Calculated properties

Task: estimate the MACE-MPA-0+D3(BJ) (machine-learned potential) result for ordered Sr₀.₂₅Ca₀.₇₅TiO₃ in Amm2, orthorhombic.
Answer: cell volume 457.9 Å³, number of atoms in the cell 40 and volume per atom 11.45 Å³